Within optB86b-vdW, monoclinic CuBa2TeO6 (space group No. 12) is found to have a volume of the unit cell (Z = 4) of 573.2 Å³ and a volume per atom of 14.33 Å³.
Within DFT-LDA, cubic ZnRhZrMg (space group No. 216) is found to have a unit cell volume (Z = 4) of 257.6 Å³.
rhombohedral Zr3C2 (space group No. 166) was studied in TM, where its cell volume V (hexagonal axes, 15 atoms) equals 232.2 Å³.
alpha-GaF3 was studied in r2SCAN+U, where its conventional cell volume (hexagonal axes) equals 276.5 Å³ and its number of atoms in the cell equals 24.
orthorhombic PtFe2Sc6 (space group No. 71) was studied in r²SCAN, where its conventional cell volume (Z = 4) equals 702.0 Å³ and its volume per atom equals 19.50 Å³.
Within r²SCAN, orthorhombic BaScO3H (space group No. 26) is found to have a conventional cell volume of 153.0 Å³ and a number of atoms in the cell of 12.
Within MACE-MPA-0 (machine-learned potential), monoclinic SnHfO4 (space group No. 13) is found to have a volume of the unit cell of 149.0 Å³, a number of atoms in the cell of 12 and a volume per atom of 12.41 Å³.
Within SevenNet-0 (machine-learned potential), tetragonal NbZrBa2O6 (space group No. 123) is found to have a cell volume of 148.7 Å³ and a number of atoms in the cell of 10.
Dy8CoGa2Al (space group Cmc21) was studied in GGA-PBE, where its cell volume (48 atoms) equals 1212 Å³.
triclinic Ag2BeSiTe3S (space group No. 1) was studied in GGA-PBEsol, where its volume of the conventional unit cell equals 198.3 Å³ and its number of atoms in the cell equals 8.
Within r2SCAN+rVV10, monoclinic RuGe2 (space group No. 12) is found to have a unit-cell volume of 185.0 Å³ and a number of atoms in the cell of 12.
Ag2CdGeTe4 (space group I-42m) was studied in PBEsol+D3(BJ), where its unit cell volume (16 atoms) equals 481.4 Å³.